Computed values

Task: estimate the r²SCAN with spin–orbit coupling result for Co2 Ge1 Ni1 in I4/mmm, No. 139.
Answer: orbital moments (spins along c, Co) 0.065 μB, orbital moments (spins along c, Ni) 0.021 μB, orbital moments (spins along a, Co) 0.068 μB and orbital moments (spins along a, Ni) 0.031 μB

Task: estimate the r²SCAN with spin–orbit coupling result for B2 O6 Sr2 V1 in R-3m, No. 166.
Answer: orbital moments (spins along a, V) -0.026 μB

Task: estimate the r²SCAN with spin–orbit coupling result for Zr2VPt in P4/mmm.
Answer: orbital moments (spins along c, Zr) -0.002 μB and orbital moments (spins along c, V) -0.038 μB

Q: What does r²SCAN with spin–orbit coupling give for Fe1 Ir5 Nb2 in Amm2, No. 38?
A: The orbital moments (spins along a, Fe) is 0.074 μB.